Calculated properties

| Crystal | Symmetry | Theory | Remark | Result |
|---|---|---|---|---|
| hexagonal CdS | - | PBE+rVV10L | - | unit-cell volume 102.6 Å³; number of formula units Z 2; volume per atom 25.65 Å³ |
| rhombohedral Sr₂CaAs₂O₈ | #166 | DFT-PBEsol | - | volume of the unit cell (hexagonal axes) 527.9 Å³; number of formula units Z 3 |
| NaLiLa2Ti4O12 | P1 | DFT-PBEsol | - | volume of the unit cell 227.7 Å³; number of atoms in the cell 20; volume per atom 11.39 Å³ |
| tetragonal CuNiO₂ | #141 | DFT-r2SCAN | - | conventional cell volume (Z = 4) 149.0 Å³ |
| Y4Pt4GaSn | P4/mbm | DFT-PBEsol | - | unit cell volume 418.7 Å³; number of atoms in the cell 20; volume per atom 20.94 Å³ |
| Ruddlesden-Popper Sr3Mo2O7 | I4/mmm | DFT-PBE | - | cell volume V (Z = 2) 328.3 Å³; volume per atom 13.68 Å³ |
| orthorhombic TaGe₂ | #70 | GAM | doubtful: it relaxed to a cell whose proportions differ from the given one's by over 8% | cell volume V 374.6 Å³; number of atoms in the cell 24 |
| monoclinic Ta₃Co₈Al | #12 | DFT-PBE | - | cell volume V 295.5 Å³; number of formula units Z 2 |
| tetragonal Yb₂InPb₂ | #127 | DFT-r2SCAN | - | unit cell volume (Z = 2) 291.0 Å³ |
| Co11Pt4Ge | I4/mmm | DFT-r2SCAN | - | unit cell volume (Z = 2) 394.2 Å³; volume per atom 12.32 Å³ |
| tetragonal RuCuAl₄ | #124 | DFT-r2SCAN | doubtful | volume of the conventional unit cell 197.7 Å³; number of atoms in the cell 12; volume per atom 16.48 Å³ |
| La2Fe3O7 | P21 | DFT-r2SCAN | - | conventional cell volume 337.4 Å³; number of atoms in the cell 24 |
| TaNbMoP3 | Amm2 | DFT-r2SCAN | - | unit-cell volume (24 atoms) 369.2 Å³ |
| monoclinic Pb₁₇BiTi₆O₃₆ | #8 | r2SCAN+rVV10 | - | unit-cell volume (240 atoms) 3670 Å³ |
| orthorhombic YNbO₄ | #65 | AM05 | - | unit-cell volume 158.1 Å³; number of atoms in the cell 12 |
| tetragonal Ni₂Pt₆Ga | #136 | DFT-r2SCAN | - | conventional cell volume (18 atoms) 254.7 Å³ |
| rocksalt CsH | #225 | DFT-r2SCAN | - | cell volume V (8 atoms) 260.1 Å³; volume per atom 32.51 Å³ |
| tetragonal LiO₂ | #136 | HSEsol | - | conventional cell volume (6 atoms) 56.17 Å³; volume per atom 9.361 Å³ |
| ordered Hf₀.₅Zr₀.₅O₂ | #12 | DFT-r2SCAN | - | conventional cell volume 350.3 Å³; number of atoms in the cell 24 |
| tetragonal AgInS₂ | - | DFT-r2SCAN | - | unit cell volume 393.9 Å³; number of atoms in the cell 16 |
| Nb3RuMo4 | P4/mmm | DFT-r2SCAN | - | cell volume 129.8 Å³; number of atoms in the cell 8 |
| rhombohedral WTeO₆ | #148 | DFT-r2SCAN | doubtful: two programs disagree under PBEsol | unit-cell volume (hexagonal axes) 291.6 Å³; number of formula units Z 3 |
| diamond cubic Si | #227 | DFT-PBE | - | unit-cell volume 163.5 Å³; number of atoms in the cell 8; volume per atom 20.44 Å³ |
| InGaPBi | P3m1 | rMS-RPBEl | - | unit cell volume 116.9 Å³; number of atoms in the cell 4 |